{"formula": "triclinic Fe3Al2Si3(001)/rhombohedral ZnPdF6(12-32) interface", "xc": "r²SCAN+rVV10 with HSE06 band edges", "valence-band offset (Fe3Al2Si3 minus ZnPdF6) [eV]": 2.92, "conduction-band offset (Fe3Al2Si3 minus ZnPdF6) [eV]": 0.02}
{"formula": "ZnAlSiN3", "sg": "P21, no. 4", "case": "(201) slab", "xc": "r2SCAN", "surface energy [J/m²]": 2.14}
{"formula": "CsK2UF8", "sg": "I4/mmm, no. 139", "xc": "r²SCAN+U", "magnetic moment [μ_B/atom]": 0.08}
{"formula": "CaAu3Ga", "sg": "Pa-3, no. 205", "xc": "r2SCAN", "formation energy per atom [eV atom⁻¹]": -0.61}
{"formula": "C14H12Cl2Cu2N6", "sg": "C2/c, no. 15", "xc": "HSE06", "computed energy band gap [eV]": 2.43}
{"formula": "CsHF3", "sg": "P21/c, no. 14", "xc": "r²SCAN shifted to the HSE06 gap", "direct absorption onset at α = 1 μm⁻¹ [eV]": 4.19, "computed absorption threshold measured from the band-gap energy [eV]": 0.02, "direct absorption onset at α = 10 μm⁻¹ [eV]": 4.19, "direct absorption coefficient at 589 nm [per μm]": 0.00, "ideal solar cell efficiency for a 0.5 μm thick absorber with direct absorption only [%]": 0.0}
{"formula": "SrP2O6", "sg": "C2/m", "xc": "r2SCAN", "remark": "without LO-TO splitting", "maximum zone-center phonon frequency (no LO-TO splitting) [1/cm]": 1026}
{"formula": "CaZr4N6", "sg": "Cmcm, no. 63", "xc": "r2SCAN", "energy separation between the two highest valence bands [eV]": 0.00}
{"formula": "Ti4LiAg", "sg": "P4/mmm, no. 123", "xc": "MACE-MPA-0 (machine-learned potential)", "min. optical phonon freq. at Γ (imag. as negative) [1/cm]": 66.56}
{"formula": "cubic gallium nitride (110) on a rhombohedral barium titanate (11-20) substrate", "xc": "r²SCAN+rVV10", "work of separation W_sep [J/m²]": 1.28, "smallest cross-interface atomic separation [Å]": 1.91, "interfacial dipole shift [eV]": 1.43}
{"formula": "Ba3Au3Zn8", "sg": "Immm", "xc": "r2SCAN", "perceptual lightness L*": 77, "CIE a*": 4, "b* (CIELAB color)": 3, "metric chroma C*ab": 5}
{"formula": "GeVO4", "sg": "I41md", "xc": "Boltzmann equation in r²SCAN+U", "remark": "without scattering by spins", "κ_lat anisotropy ratio (max/min) at room temperature from BTE calculations using r2SCAN with a Hubbard U correction": 1.28, "minimum over directions of the lattice thermal conductivity κl at room temperature from Boltzmann transport using r2SCAN with a Hubbard U correction [W/(m K)]": 17.19, "average lattice thermal conductivity at room temperature from the Boltzmann transport equation with r2SCAN+U [W/(m K)]": 18.82}
{"formula": "FeSb2O4", "sg": "P42/m, no. 84", "xc": "r²SCAN+U shifted to the HSE06 gap", "ordinary-ray index of refraction at a wavelength of 589 nm": 2.29, "c-axis refractive index at 589 nm": 2.22}
{"formula": "InBi", "sg": "P-6m2, no. 187", "case": "(10-10) slab", "xc": "PBEsol", "surface energy [J/m²]": 0.39}
{"formula": "Li3VO4·8H2O", "sg": "P1", "xc": "r²SCAN+rVV10 shifted to the HSE06 gap", "RI (long-wavelength limit)": 1.57, "optical dielectric constant": 2.48, "real refractive index (589 nm)": 1.59, "Δn(λ → ∞)": 0.008, "Δn(589 nm)": 0.008, "Abbe value": 40}
{"formula": "K2Hg2TeO6", "sg": "C2/m, no. 12", "xc": "r²SCAN shifted to the HSE06 gap", "computed absorption threshold measured from the band-gap energy [eV]": 0.63, "direct absorption onset at α = 10 μm⁻¹ [eV]": 3.89, "direct absorption coefficient at 589 nm [per μm]": 0.065, "ideal solar cell efficiency for a 0.5 μm thick absorber with direct absorption only [%]": 8.5}
{"formula": "Sc2Pt4AlGe", "sg": "Amm2, no. 38", "xc": "r2SCAN", "perceptual lightness L*": 76, "CIE a*": -2, "b* (CIELAB color)": 3, "metric chroma C*ab": 3}
{"formula": "Hf2O", "sg": "Pnnm, no. 58", "xc": "r2SCAN", "square root of the Fermi-surface average of v_F² [10⁵ m/s]": 4.94, "unscreened plasma frequency along a [eV]": 3.69, "plasma frequency ωp along b [eV]": 3.21, "c-axis plasma frequency [eV]": 2.47}
{"formula": "Ra3ThTe7", "sg": "Imm2, no. 44", "xc": "r²SCAN+rVV10", "energy above the convex hull [meV atom⁻¹]": 15, "cohesive energy [eV atom⁻¹]": 4.13, "theoretical density [g/cm^3]": 6.76, "DFT+SOC formation energy [eV atom⁻¹]": -1.502}
{"formula": "Ti7VN8", "sg": "Fm-3m", "case": "dilute Al solute", "xc": "r2SCAN", "remark": "it replaces Ti", "dissolution enthalpy under solute-saturated conditions [eV]": 0.80, "solute relaxation volume [Å³ per solute atom]": -1.9}
{"formula": "WSTe", "sg": "Pmma", "case": "sheet, 1 layer", "xc": "rVV10", "cleavage energy Ecl [J/m²]": 0.46}
{"formula": "ordered Ga0.2Al0.8N", "sg": "I-4, no. 82", "case": "+1% strain applied along the [110] axis", "xc": "GW (G0W0 from r²SCAN)", "computed minimum direct energy gap [eV]": 5.195}
{"formula": "Li2LaTa2O7", "sg": "I4/mmm, no. 139", "xc": "r2SCAN", "elastic tensor component C11 [GPa]": 327, "elastic tensor component C12 [GPa]": 89.9, "elastic tensor component C13 [GPa]": 68.4, "elastic tensor component C33 [GPa]": 101, "elastic tensor component C44 [GPa]": 75.3, "elastic tensor component C66 [GPa]": 67.1}
{"formula": "CsBiF6", "sg": "R-3, no. 148", "case": "H_i center, growth conditions most conducive to defect formation", "xc": "r²SCAN with HSE06 band edges", "defect formation energy at mid-gap [eV]": 0.38}